Calculated properties

formula & symmetry & method & result \\
\hline
trigonal Zn₅CdSe₃Te₃ & P31m, No. 157 & Stillinger-Weber (force field) & conventional cell volume (Z = 1) 316.5 Å³ \\
rhombohedral antimony telluride (Sb₂Te₃) & R3̄m, No. 166 & PET-MAD-S 1.6+D3(BJ) (machine-learned potential) & conventional cell volume (hexagonal axes) 493.3 Å³; number of formula units Z 3; volume per atom 32.88 Å³ \\
chlorargyrite (silver chloride) & - & r²SCANh & cell volume 171.2 Å³; number of atoms in the cell 8; volume per atom 21.40 Å³ \\
orthorhombic VCrB₂ & Amm2, No. 38 & r2SCAN & unit-cell volume 68.73 Å³; number of formula units Z 2 \\
cubic MgLaCuZn & F4̄3m, No. 216 & PBEsol & conventional cell volume (16 atoms) 325.8 Å³ \\
bcc Sn & Im-3m & GFN1-xTB (tight binding) & unit cell volume (2 atoms) 39.35 Å³ \\
hexagonal CaPtP & P6₃/mmc, No. 194 & r2SCAN & unit cell volume 119.8 Å³; number of formula units Z 2 \\
monoclinic Ti₃Co₂NiSi₃ & Cm, No. 8 & PBEsol & unit-cell volume (Z = 2) 254.7 Å³; volume per atom 14.15 Å³ \\
fcc silver & - & GFN1-xTB (tight binding) & conventional cell volume 75.62 Å³; number of atoms in the cell 4 \\
rhombohedral potassium iodate & - & B3LYP & volume of the conventional unit cell (hexagonal axes, Z = 3) 291.8 Å³ \\
tetragonal CSi₄ & I4̄m2, No. 119 & PET-MAD-S 1.6 (machine-learned potential) & unit cell volume 312.8 Å³; number of formula units Z 4 \\
CeCu4Si3 & P4/mmm & r2SCAN & unit cell volume (Z = 1) 122.6 Å³ \\